DFT results

We ran hybrid DFT (HSE06) on Na3OCl (Pm-3m) and found that its total moment μ_tot is 0.00 μB per formula unit.
When YIrO3 (R-3) is calculated with hybrid DFT (HSE06), the total moment μ_tot is 0.00 μB per formula unit.
We ran DFT (r2SCAN) on Cr7Se9Br3 (P1) and found that its total moment μ_tot is 21.00 μB per formula unit.
We ran hybrid DFT (HSE06) on Cs2LiScF6 (Fm-3m) and found that its total moment μ_tot is 0.00 μB per formula unit.